Rb2LaBiTeS3 (Pm); r²SCAN; static k value: 25
Cs2Ga2As2O (C2/m); PBEsol (remark: doubtful); static k value: 13
glaserite-type Cs1.5Na0.5MoO4; r²SCAN; static k value: 8
B2O3-II; PBEsol; static k value: 6; vs measured: B2O3 (amorphous): static permittivity = 3.2 (trace sodium oxide impurity)
KV(SO4)2 (C2/m); r²SCAN+U and HSE06; static k value: 7
MgGa2Se2S2 (C2); PBEsol; static k value: 9
lawrencite (FeCl2) (R-3m); PBEsol+U (remark: on the crystal relaxed again in that); static k value: 6
strontium copper oxide (SrCu3O4) (Cmmm); r²SCAN and HSE06; static k value: 9
ordered ZnS0.5Se0.5 (Cm); PBEsol; static k value: 9
strontium scandium selenide (SrSc2Se4) (Cmcm); r²SCAN and r²SCAN+rVV10; static k value: 22
lithium lanthanum oxide (LiLaO2) (P2_1/c); r²SCAN; static k value: 20
lithium zinc scandium selenide (LiZn2ScSe4) (I-42m), P = 1 GPa; r²SCAN; static k value: 9